ordered AgInSe<sub>1.5</sub>S<sub>0.5</sub> (space group No. 5), conduction electrons by r²SCAN+SOC (remark: The undoped crystal's own electrons and holes change the coefficient by 10 μV/K or more up to 10¹⁸ per cm³ at 900 K, and the second set's often at heavier doping and lower temperature too. Those values hang on the gap, and on giving electrons and holes the same relaxation time. r2SCAN usually makes a gap too narrow. HSE06 gives these bands a gap of 1.15 eV) → Seebeck coefficient (1e+18 cm⁻³ doping, 300 K) -208 uV/K, Seebeck coefficient (1e+19 cm⁻³ doping, 300 K) -71 uV/K, Seebeck coefficient (1e+20 cm⁻³ doping, 300 K) -23 uV/K
Rb2Li14Pb3O14 (space group Immm), electrons by r²SCAN+SOC → Seebeck coefficient (1e+18 cm⁻³ doping, 300 K) -425 uV/K, Seebeck coefficient (1e+19 cm⁻³ doping, 300 K) -233 uV/K, Seebeck coefficient (1e+20 cm⁻³ doping, 300 K) -81 uV/K, Seebeck coefficient (1e+21 cm⁻³ doping, 300 K) -20 uV/K
Cs2 O7 U2 (space group No. 12), hole carriers by r²SCAN+SOC (remark: The undoped crystal's own electrons and holes change the coefficient by 10 μV/K or more up to 10¹⁸ per cm³ at 900 K, and the second set's often at heavier doping and lower temperature too. Those values hang on the gap, and on giving electrons and holes the same relaxation time. r2SCAN usually makes a gap too narrow. HSE06 gives these bands a gap of 2.96 eV) → Seebeck coefficient (1e+18 cm⁻³ doping, 300 K) 610 uV/K, Seebeck coefficient (1e+19 cm⁻³ doping, 300 K) 413 uV/K, Seebeck coefficient (1e+20 cm⁻³ doping, 300 K) 223 uV/K, Seebeck coefficient (1e+21 cm⁻³ doping, 300 K) 68 uV/K
Cu1 Ga1 O1 S1 (space group No. 14), hole carriers by r²SCAN+SOC (remark: The undoped crystal's own electrons and holes change the coefficient by 10 μV/K or more up to 10¹⁹ per cm³ at 600 K and up to 10²⁰ at 900 K, and the second set's often at heavier doping and lower temperature too. Those values, of which some even have their sign reversed, hang on the gap, and on giving electrons and holes the same relaxation time. r2SCAN usually makes a gap too narrow. HSE06 gives these bands a gap of 1.33 eV) → Seebeck coefficient (1e+18 cm⁻³ doping, 300 K) 693 uV/K, Seebeck coefficient (1e+19 cm⁻³ doping, 300 K) 496 uV/K, Seebeck coefficient (1e+20 cm⁻³ doping, 300 K) 302 uV/K, Seebeck coefficient (1e+21 cm⁻³ doping, 300 K) 123 uV/K
ZnH<sub>2</sub>C<sub>4</sub>O<sub>4</sub> (space group No. 15), conduction electrons by HSE06+SOC → Seebeck coefficient (1e+18 cm⁻³ doping, 300 K) -708 uV/K, Seebeck coefficient (1e+19 cm⁻³ doping, 300 K) -510 uV/K, Seebeck coefficient (1e+20 cm⁻³ doping, 300 K) -312 uV/K, Seebeck coefficient (1e+21 cm⁻³ doping, 300 K) -117 uV/K
rock-salt KF, conduction electrons by HSE06+SOC → Seebeck coefficient (1e+18 cm⁻³ doping, 300 K) -416 uV/K, Seebeck coefficient (1e+19 cm⁻³ doping, 300 K) -224 uV/K, Seebeck coefficient (1e+20 cm⁻³ doping, 300 K) -74 uV/K
Ag2VO2(AsO4) (space group P-1), electrons by r²SCAN+SOC → Seebeck coefficient (1e+18 cm⁻³ doping, 300 K) -711 uV/K, Seebeck coefficient (1e+19 cm⁻³ doping, 300 K) -512 uV/K, Seebeck coefficient (1e+20 cm⁻³ doping, 300 K) -314 uV/K, Seebeck coefficient (1e+21 cm⁻³ doping, 300 K) -114 uV/K
Cu2 Se4 Si1 Zn1 (space group No. 31), hole carriers by r²SCAN+SOC (remark: The undoped crystal's own electrons and holes change the coefficient by 10 μV/K or more up to 10¹⁸ per cm³ at 900 K, and the second set's often at heavier doping and lower temperature too. Those values hang on the gap, and on giving electrons and holes the same relaxation time. r2SCAN usually makes a gap too narrow. HSE06 gives these bands a gap of 1.64 eV) → Seebeck coefficient (1e+18 cm⁻³ doping, 300 K) 473 uV/K, Seebeck coefficient (1e+19 cm⁻³ doping, 300 K) 280 uV/K, Seebeck coefficient (1e+20 cm⁻³ doping, 300 K) 120 uV/K, Seebeck coefficient (1e+21 cm⁻³ doping, 300 K) 55 uV/K
O6 Sr2 W1 Zn1 (space group No. 14), conduction electrons by r²SCAN+SOC → Seebeck coefficient (1e+18 cm⁻³ doping, 300 K) -695 uV/K, Seebeck coefficient (1e+19 cm⁻³ doping, 300 K) -498 uV/K, Seebeck coefficient (1e+20 cm⁻³ doping, 300 K) -307 uV/K, Seebeck coefficient (1e+21 cm⁻³ doping, 300 K) -146 uV/K
Ag1 Dy1 Te2 (space group No. 113), conduction electrons by r²SCAN+SOC (remark: The undoped crystal's own electrons and holes change the coefficient by 10 μV/K or more up to 10¹⁸ per cm³ at 900 K, and the second set's often at heavier doping and lower temperature too. Those values hang on the gap, and on giving electrons and holes the same relaxation time. r2SCAN usually makes a gap too narrow. In the DFT code and without spin-orbit coupling, HSE06 gives these bands a gap of 1.42 eV) → Seebeck coefficient (1e+18 cm⁻³ doping, 300 K) -455 uV/K, Seebeck coefficient (1e+19 cm⁻³ doping, 300 K) -266 uV/K, Seebeck coefficient (1e+20 cm⁻³ doping, 300 K) -128 uV/K, Seebeck coefficient (1e+21 cm⁻³ doping, 300 K) -48 uV/K
Ag1 As1 Ca1 O4 (space group No. 63), hole carriers by HSE06+SOC → Seebeck coefficient (1e+18 cm⁻³ doping, 300 K) 672 uV/K, Seebeck coefficient (1e+19 cm⁻³ doping, 300 K) 475 uV/K, Seebeck coefficient (1e+20 cm⁻³ doping, 300 K) 281 uV/K, Seebeck coefficient (1e+21 cm⁻³ doping, 300 K) 120 uV/K
Tl2HgSnTe4 (space group I-42m), electrons by HSE06+SOC → Seebeck coefficient (1e+18 cm⁻³ doping, 300 K) -375 uV/K, Seebeck coefficient (1e+19 cm⁻³ doping, 300 K) -187 uV/K, Seebeck coefficient (1e+20 cm⁻³ doping, 300 K) -62 uV/K, Seebeck coefficient (1e+21 cm⁻³ doping, 300 K) -35 uV/K
Cu2 S1 Se2 Sn1 (space group No. 36), conduction electrons by r²SCAN+SOC (remark: The undoped crystal's own electrons and holes change the coefficient by 10 μV/K or more up to 10¹⁸ per cm³ at 300 K, up to 10¹⁹ at 600 K and up to 10²⁰ at 900 K, and the second set's often at heavier doping and lower temperature too. Those values hang on the gap, and on giving electrons and holes the same relaxation time. r2SCAN usually makes a gap too narrow. HSE06 gives these bands a gap of 0.43 eV) → Seebeck coefficient (1e+18 cm⁻³ doping, 300 K) -87 uV/K, Seebeck coefficient (1e+19 cm⁻³ doping, 300 K) -74 uV/K, Seebeck coefficient (1e+20 cm⁻³ doping, 300 K) -76 uV/K, Seebeck coefficient (1e+21 cm⁻³ doping, 300 K) -45 uV/K
LuScO3 (space group P63/mmc), electrons by r²SCAN+SOC → Seebeck coefficient (1e+18 cm⁻³ doping, 300 K) -629 uV/K, Seebeck coefficient (1e+19 cm⁻³ doping, 300 K) -430 uV/K, Seebeck coefficient (1e+20 cm⁻³ doping, 300 K) -233 uV/K, Seebeck coefficient (1e+21 cm⁻³ doping, 300 K) -58 uV/K
Cu2 Ge1 Hg1 S3 Te1 (space group No. 8), hole carriers by r²SCAN+SOC (remark: The undoped crystal's own electrons and holes change the coefficient by 10 μV/K or more up to 10¹⁸ per cm³ at 300 K, up to 10¹⁹ at 600 K and up to 10²⁰ at 900 K, and the second set's often at heavier doping and lower temperature too. Those values, of which some even have their sign reversed, hang on the gap, and on giving electrons and holes the same relaxation time. r2SCAN usually makes a gap too narrow. HSE06 gives these bands a gap of 0.80 eV) → Seebeck coefficient (1e+18 cm⁻³ doping, 300 K) 422 uV/K, Seebeck coefficient (1e+19 cm⁻³ doping, 300 K) 349 uV/K, Seebeck coefficient (1e+20 cm⁻³ doping, 300 K) 196 uV/K, Seebeck coefficient (1e+21 cm⁻³ doping, 300 K) 73 uV/K
Al1 Ca1 O6 Sc1 Si1 (space group No. 5), conduction electrons by r²SCAN+SOC → Seebeck coefficient (1e+18 cm⁻³ doping, 300 K) -727 uV/K, Seebeck coefficient (1e+19 cm⁻³ doping, 300 K) -528 uV/K, Seebeck coefficient (1e+20 cm⁻³ doping, 300 K) -331 uV/K, Seebeck coefficient (1e+21 cm⁻³ doping, 300 K) -139 uV/K
Cu1 Ga1 S1 Se1 (space group No. 24), hole carriers by r²SCAN+SOC (remark: The undoped crystal's own electrons and holes change the coefficient by 10 μV/K or more up to 10¹⁸ per cm³ at 900 K, and the second set's often at heavier doping and lower temperature too. Those values hang on the gap, and on giving electrons and holes the same relaxation time. r2SCAN usually makes a gap too narrow. HSE06 gives these bands a gap of 1.72 eV) → Seebeck coefficient (1e+18 cm⁻³ doping, 300 K) 512 uV/K, Seebeck coefficient (1e+19 cm⁻³ doping, 300 K) 322 uV/K, Seebeck coefficient (1e+20 cm⁻³ doping, 300 K) 170 uV/K, Seebeck coefficient (1e+21 cm⁻³ doping, 300 K) 74 uV/K
In2Se5 (space group Cc), holes by HSE06+SOC → Seebeck coefficient (1e+18 cm⁻³ doping, 300 K) 600 uV/K, Seebeck coefficient (1e+19 cm⁻³ doping, 300 K) 403 uV/K, Seebeck coefficient (1e+20 cm⁻³ doping, 300 K) 214 uV/K, Seebeck coefficient (1e+21 cm⁻³ doping, 300 K) 68 uV/K
SrCu2GeS4 (space group P3221), electrons by r²SCAN+SOC → Seebeck coefficient (1e+18 cm⁻³ doping, 300 K) -513 uV/K, Seebeck coefficient (1e+19 cm⁻³ doping, 300 K) -317 uV/K, Seebeck coefficient (1e+20 cm⁻³ doping, 300 K) -140 uV/K, Seebeck coefficient (1e+21 cm⁻³ doping, 300 K) -36 uV/K
tetragonal LaBiOS<sub>2</sub>, conduction electrons by r²SCAN+SOC (remark: The undoped crystal's own electrons and holes change the coefficient by 10 μV/K or more up to 10¹⁸ per cm³ at 600 K and up to 10¹⁹ at 900 K, and the second set's often at heavier doping and lower temperature too. Those values hang on the gap, and on giving electrons and holes the same relaxation time. r2SCAN usually makes a gap too narrow. HSE06 gives these bands a gap of 0.68 eV) → Seebeck coefficient (1e+18 cm⁻³ doping, 300 K) -468 uV/K, Seebeck coefficient (1e+19 cm⁻³ doping, 300 K) -270 uV/K, Seebeck coefficient (1e+20 cm⁻³ doping, 300 K) -88 uV/K, Seebeck coefficient (1e+21 cm⁻³ doping, 300 K) -19 uV/K
F6 Rb3 Sc1 (space group No. 225), conduction electrons by r²SCAN+SOC → Seebeck coefficient (1e+18 cm⁻³ doping, 300 K) -412 uV/K, Seebeck coefficient (1e+19 cm⁻³ doping, 300 K) -221 uV/K, Seebeck coefficient (1e+20 cm⁻³ doping, 300 K) -73 uV/K
Ga2 Te4 Zn1 (space group No. 111), conduction electrons by HSE06+SOC → Seebeck coefficient (1e+18 cm⁻³ doping, 300 K) -359 uV/K, Seebeck coefficient (1e+19 cm⁻³ doping, 300 K) -193 uV/K, Seebeck coefficient (1e+20 cm⁻³ doping, 300 K) -80 uV/K
ordered Mg<sub>0.5</sub>Cd<sub>0.5</sub>Te (space group No. 31), conduction electrons by HSE06+SOC → Seebeck coefficient (1e+18 cm⁻³ doping, 300 K) -258 uV/K, Seebeck coefficient (1e+19 cm⁻³ doping, 300 K) -97 uV/K, Seebeck coefficient (1e+20 cm⁻³ doping, 300 K) -25 uV/K
KB3H8 (space group P21/m), electrons by r²SCAN+SOC → Seebeck coefficient (1e+18 cm⁻³ doping, 300 K) -684 uV/K, Seebeck coefficient (1e+19 cm⁻³ doping, 300 K) -486 uV/K, Seebeck coefficient (1e+20 cm⁻³ doping, 300 K) -294 uV/K, Seebeck coefficient (1e+21 cm⁻³ doping, 300 K) -126 uV/K